compound; symmetry; case; method; volume change per Cu solute atom [Å³]; heat of solution at saturation minus that from the element [eV]
ZrN (zirconium mononitride); P6_3/mmc; Cu at infinite dilution; DFT-r2SCAN; -1.6; 0.00